Calculations on PdLaF₇ (space group P2₁/c) with r2SCAN meta-GGA yield a distance to the next valence band of 0.00 eV.